Calculated properties

According to r2SCAN meta-GGA, CuInCr₄S₈ in #160 has a calculated Eg (insulating spin channel) of 1.24 eV.
At the r2SCAN+rVV10 level, Hg₂CrTa₂Se₆ in #12 shows a calculated Eg (insulating spin channel) of 0.42 eV.
At the r2SCAN+rVV10 level, Sc₄Bi₃ in #220 shows a calculated Eg (insulating spin channel) of 0.52 eV.
According to r2SCAN+U, Na₂FeRuO₆ in #14 has a calculated Eg (insulating spin channel) of 0.59 eV.